Computed values

## monoclinic Zn₄V₂O₉ (space group P2₁, no. 4)
r2SCAN results
mean Bader basin volume (Zn): 10.0 Å³
mean Bader basin volume (V): 7.2 Å³
mean Bader basin volume (O): 14.0 Å³

## trigonal Sc₃ZrSn₂N₂ (space group P3m1, no. 156)
r2SCAN results
mean Bader basin volume (Sc): 10.7 Å³
mean Bader basin volume (Zr): 14.9 Å³
mean Bader basin volume (Sn): 29.9 Å³
mean Bader basin volume (N): 14.5 Å³

## hexagonal ScRuGe (space group P6̄2m, no. 189)
r2SCAN results
mean Bader basin volume (Sc): 10.3 Å³
mean Bader basin volume (Ru): 19.9 Å³
mean Bader basin volume (Ge): 18.1 Å³

## SrNiSn2 (space group Cmcm)
r2SCAN results
mean Bader basin volume (Sr): 19.8 Å³
mean Bader basin volume (Ni): 18.1 Å³
mean Bader basin volume (Sn): 29.8 Å³

## triclinic GaPO₃Se (space group P1, no. 1)
r2SCAN results
mean Bader basin volume (Ga): 10.9 Å³
mean Bader basin volume (P): 5.5 Å³
mean Bader basin volume (O): 17.5 Å³
mean Bader basin volume (Se): 36.9 Å³

## rhombohedral BaNiF₆ (space group R3̄m, no. 166)
r²SCAN+U results
mean Bader basin volume (Ba): 24.9 Å³
mean Bader basin volume (Ni): 5.9 Å³
mean Bader basin volume (F): 13.1 Å³

## hexagonal Ca₂NiZn₂P₃ (space group P6₃/mmc, no. 194)
r2SCAN results
mean Bader basin volume (Ca): 13.3 Å³
mean Bader basin volume (Ni): 16.4 Å³
mean Bader basin volume (Zn): 13.6 Å³
mean Bader basin volume (P): 25.8 Å³

## orthorhombic Sr₆Ag₂Ga (space group Fmmm, no. 69)
r2SCAN results
mean Bader basin volume (Sr): 30.5 Å³
mean Bader basin volume (Ag): 52.2 Å³
mean Bader basin volume (Ga): 51.8 Å³